With DFT-PBEsol, we obtain for Ti2Ta (P6/mmm) a magnetic moment of 0.00 μB/formula unit.
Calculations on GaSeBr (Pnnm) with HSE06+D3 yield a magnetic moment of 0.00 μB/formula unit.
With r2SCAN+U+rVV10, we obtain for Fr2VCl6 (I4/mmm) a magnetic moment of 1.00 μB/formula unit.
Calculations on SrFe2O6 (P-31m) with r2SCAN0 (remark: other calculations of this phase find no net moment) yield a magnetic moment of 6.00 μB/formula unit.
Calculations on Li2LaGdF8 (I-4) with DFT-r2SCAN yield a magnetic moment of 7.00 μB/formula unit.
With DFT-r2SCAN, we obtain for La3ThPt3 (R-3c) a magnetic moment of 0.00 μB/formula unit.
Calculations on brannerite-type MgV2O6 (C2/m) with DFT-r2SCAN yield a magnetic moment of 0.00 μB/formula unit.
With r2SCAN+rVV10, we obtain for Li3In3SiTe4Se4 (P-4) a magnetic moment of 0.00 μB/formula unit.
With HSEsol, we obtain for Mg3InGaO6 (R3m) a magnetic moment of 0.00 μB/formula unit.
Calculations on YAuSi (P63mc) with DFT-PBEsol yield a magnetic moment of 0.00 μB/formula unit.
With DFT-r2SCAN, we obtain for Cs2SrMnBr6 (Fm-3m) (remark: another spin order may be lower) a magnetic moment of 5.0 μB/formula unit.
Calculations on PuBr3 (Cmcm) with optPBE-vdW (remark: another spin order may be lower) yield a magnetic moment of 5.0 μB/formula unit.
Calculations on Ba16Sn7GeS32 (P1) with r2SCAN+rVV10 yield a magnetic moment of 0.00 μB/formula unit.
With DFT-r2SCAN, we obtain for Sr3InRhO6 (R-3c) a magnetic moment of 0.00 μB/formula unit.
With r2SCAN+rVV10, we obtain for Gd2SnBr2 (P-3m1) a magnetic moment of 0.00 μB/formula unit.
Calculations on KNa3Np2S6 (C2/m) with DFT-r2SCAN yield a magnetic moment of 0.00 μB/formula unit.